Calculated properties

## Ba4Zr3Se10 (I4/mmm, No. 139), with the lattice vectors of Ba4Zr3S10
PBEsol results
DOS within ~0.4 eV of EF: 0.159 states/eV per atom

## TaNb4Se2S2 (C2/m)
SOGGA results
DOS within ~0.4 eV of EF: 0.499 states/eV per atom